Cr3Si-type Nb3Si | r2SCAN | superconducting gap parameter Δ: 4.9 meV | spread in the pairing gap Δ: 45 % | London magnetic penetration depth: 79 nm | SC coherence length (ξ): 4.8 nm | Sommerfeld constant γ including the electron-phonon factor (1 + λ): 29 mJ/(K² mol of formula units) | N(E_F) for both spins: 1.16 per eV per atom [experiment: Sommerfeld coefficient = 24 mJ/(mol K²) (A15)]
full-Heusler Ni2HfSn (Fm-3m) | PBEsol + spin-orbit coupling | superconducting gap parameter Δ: 0.16 meV | spread in the pairing gap Δ: 55 % | London magnetic penetration depth: 60 nm | SC coherence length (ξ): 380 nm | Sommerfeld constant γ including the electron-phonon factor (1 + λ): 7.0 mJ/(K² mol of formula units) | N(E_F) for both spins: 0.48 per eV per atom [experiment: Sommerfeld coefficient = 6.36 mJ/(mol K²) (Heusler)]